Computed values

1. orthorhombic intermetallic Au2AgBi3In2 (#21): GGA-PBEsol (remark: without LO-TO splitting) highest optical phonon frequency at Γ 118 cm⁻¹
2. SrCa2Ag2Al7 (R-3m): r²SCAN (remark: metallic, and in good metals electrons carry most of the heat) B/G 1.46, compressional wave velocity 5.81 km s⁻¹, shear sound velocity 3.48 km s⁻¹, average sound velocity 3.85 km s⁻¹, Debye temp. 417 K, minimum lattice thermal conductivity κ_min 0.94 W/m-K